DFT results

rhombohedral Cu3S2 (R32, #155) was studied in DFT (PBEsol), where its cell volume per atom equals 15 A^3/atom.
monoclinic ZrVPt2Se8 (P2/m, #10) was studied in r2SCAN+rVV10, where its cell volume per atom equals 22 A^3/atom.
Within DFT (r2SCAN), rhombohedral ZnInAsSe (R3m, #160) is found to have a cell volume per atom of 26 A^3/atom.
Within DFT (r2SCAN), Zr3Ti2Mn3 (R3m) is found to have a cell volume per atom of 18 A^3/atom.
tetragonal La2YAu2 (P4/mbm, #127) was studied in DFT (r2SCAN), where its cell volume per atom equals 28 A^3/atom.
Within DFT (r2SCAN), monoclinic Y2Ni3Ge2 (C2/m, #12) is found to have a cell volume per atom of 17 A^3/atom.
Within PET-OMAD-S (machine-learned potential), orthorhombic AlB4P4Sb (Imm2, #44) is found to have a cell volume per atom of 14 A^3/atom.
Within DFT (r2SCAN), Fr2NiH6 (Fm-3m) is found to have a cell volume per atom of 20 A^3/atom.